First-principles data

Task: estimate the HSE06 result for the (1 0 0) face of Sn3WO6 (No. 15) (top layer 0.5 Sn (out of Sn2O), then half a plane of O, half a plane of O, O, Sn1.5O (out of Sn2O) and SnW, from the bulk band edges).
Answer: CBM depth below vacuum 3.12 eV